Calculations on K10Po4Se (space group I4/m, No. 87) with r2SCAN+rVV10 yield an electrons per atom (filled shells, K 3p) of 6.0, a band centre from the valence band top (filled shells, K 3p) of -13.61 eV, an electrons per atom (filled shells, Po 6p) of 5.3, a band centre from the valence band top (filled shells, Po 6p) of -0.25 eV, an electrons per atom (filled shells, Se 4p) of 5.4 and a band centre from the valence band top (filled shells, Se 4p) of -0.49 eV.